First-principles data

With PBE+D3(BJ), we obtain for 1T-TiSe2 (P-3m1) a volume of the unit cell (3 atoms) of 61.37 Å³. Calculations on OsMn₂CoO₆ (#1) with r2SCAN+U yield a volume of the unit cell of 107.7 Å³, a number of atoms in the cell of 10 and a volume per atom of 10.77 Å³.